- rock-salt HRb [Fm3̄m], Cd dopant on a Rb site (Cd_Rb): DD-RSH-CAM (1-/1+) defect level above the top of the valence band 4.06 eV, (1-/1+) defect level below the bottom of the conduction band 1.67 eV
- Sc2OsGa [P4/mmm]: r²SCAN size of the Ga NMR quadrupolar coupling CQ 1.79 MHz, highest NQR transition frequency for Ga 0.895 MHz
- GdHf₆O₁₆Pa [P1]: r²SCAN (remark: the magnetic order is undecided) largest atom-resolved magnetic moment 6.81 μB, magnetisation μ0M 0.28 T, energy change from FM to the most stable non-FM ordering 0.0 meV per magnetic atom
- Ga₂S₃ [I4₁md]: r2SCAN+rVV10 conduction-band density-of-states effective mass 0.96 mₑ, Nc at 300 K 2.4e+19 cm⁻³, energy separation between the two lowest conduction bands 0.16 eV, valence-band hole effective mass 1.1 mₑ, hole DOS effective mass 2.4 mₑ, VB effective density of states at 300 K 9.2e+19 cm⁻³
- NiPd₅Te [P4/mmm], u: 4.0, double counting: fixed, bands: pbesol, kelvin: 600: PBEsol+DMFT at 600 K with U = 4 eV and a fixed double counting magnetic-ion PDOS normalized to the total DOS at the poorer DMFT gap edge (0 when the gap is absent or determined by a wide band) 0.00 %
- scheelite-type NaO₄Re: DD-RSH-CAM with spin-orbit coupling theoretical band gap 7.05 eV
- Cu₃Ti₂ [I4/mmm], sheared by +0.75% between the [001] and [100] axes: HSE06 magnetic moment per atom 0.31 μB/atom
- W18O49 [P2/m]: rVV10 magnetic moment per atom 0.00 μB/atom